Simulation summary

Formula	Space group	Case	Method	Remark	Highest-frequency Γ mode without LO–TO splitting [cm⁻¹]
trirutile MgO₆Ta₂	-	[110] axis strained uniaxially by -1.6%	DFT (PBEsol)	without LO-TO splitting	888
BeLi₂Sb₂Zn	P4̄m2	-	SOGGA	without LO-TO splitting	420